{"compound": "AcScMoO₆", "space_group": "P312", "method": "r2SCAN", "volume of the unit cell [Å³]": 130.0, "number of atoms in the cell": 9, "volume per atom [Å³]": 14.44}
{"compound": "TiCoNi₂Al₂", "space_group": "Amm2", "method": "EAM (force field)", "remark": "doubtful: it relaxed to a cell whose proportions differ from the given one's by over 8%", "cell volume V (Z = 2) [Å³]": 163.6}
{"compound": "ScCu₂InO₄", "space_group": "P3̄m1", "method": "LDA+U", "conventional cell volume (8 atoms) [Å³]": 102.5, "volume per atom [Å³]": 12.81}
{"compound": "WAlB", "space_group": "Cmcm", "method": "r2SCAN", "unit-cell volume (Z = 4) [Å³]": 138.4}
{"compound": "CuZnFeF₆", "space_group": "P4₂nm", "method": "PBE+U", "conventional cell volume (18 atoms) [Å³]": 220.0}
{"compound": "Hg₃Te₂S", "space_group": "Imm2", "method": "r2SCAN+rVV10", "cell volume (12 atoms) [Å³]": 377.3}
{"compound": "AsTe", "space_group": "Fm3̄m", "method": "r2SCANh", "cell volume V [Å³]": 203.4, "number of atoms in the cell": 8}
{"compound": "Hf₃GeO₈", "space_group": "Pmm2", "method": "PET-OMAD-S+D3(BJ) (machine-learned potential)", "cell volume (12 atoms) [Å³]": 127.0}
{"compound": "Y₂Ni₃PtP₄", "space_group": "P4̄m2", "method": "r2SCAN", "volume of the conventional unit cell [Å³]": 148.8, "number of formula units Z": 1}
{"compound": "ordered Hf₀.₅ZrTi₀.₅S₃O", "space_group": "C2", "method": "MACE-MPA-0+D3(BJ) (machine-learned potential)", "cell volume V [Å³]": 520.0, "number of atoms in the cell": 24}
{"compound": "PtSn₂Ta₂S₁₀", "space_group": "P3̄m1", "method": "r2SCAN+D3(BJ)", "unit cell volume (Z = 1) [Å³]": 311.2}
{"compound": "LaIrZnGe₂", "space_group": "I4̄m2", "method": "r2SCAN", "cell volume V (Z = 2) [Å³]": 189.7}
{"compound": "ScAu₄In", "space_group": "C2/m", "method": "r2SCAN", "unit cell volume [Å³]": 224.4, "number of atoms in the cell": 12}
{"compound": "rock-salt titanium carbide", "method": "LDA", "conventional cell volume [Å³]": 77.92, "number of formula units Z": 4}
{"compound": "cuprous aluminate (CuAlO₂)", "space_group": "I4̄2d", "method": "rigid-ion Morse (force field)", "unit cell volume [Å³]": 148.6, "number of atoms in the cell": 16, "volume per atom [Å³]": 9.286}
{"compound": "ZrRhIr₂Au₂", "space_group": "C2/m", "method": "r2SCAN", "unit cell volume (Z = 8) [Å³]": 774.2, "volume per atom [Å³]": 16.13}
{"compound": "AcLaTl₂Te₃Se", "space_group": "Pm", "method": "HSE06", "unit cell volume (Z = 1) [Å³]": 306.3}
{"compound": "HfTaNbC₃", "space_group": "P3m1", "method": "PET-OMat-S (machine-learned potential)", "conventional cell volume [Å³]": 70.13, "number of atoms in the cell": 6, "volume per atom [Å³]": 11.69}
{"compound": "Na₂CaMnCl₆", "space_group": "R3", "method": "r2SCAN+U+rVV10", "unit cell volume (hexagonal axes) [Å³]": 723.3, "number of atoms in the cell": 30}
{"compound": "InGaAl₂O₆", "space_group": "Cm", "method": "PBE", "unit cell volume [Å³]": 219.1, "number of formula units Z": 2}
{"compound": "KCdBi", "space_group": "P4/nmm", "method": "SevenNet-0 (machine-learned potential)", "unit cell volume [Å³]": 216.1, "number of formula units Z": 2}
{"compound": "RbMg₂InCl₆", "space_group": "Fm3̄m", "method": "HSE06+D3", "unit cell volume [Å³]": 966.4, "number of formula units Z": 4}
{"compound": "Co5Pd", "space_group": "C2/m", "method": "r2SCAN", "cell volume (12 atoms) [Å³]": 139.1}
{"compound": "Cd2ScGe", "space_group": "P4/mmm", "method": "PBEsol", "volume of the conventional unit cell (Z = 1) [Å³]": 77.27}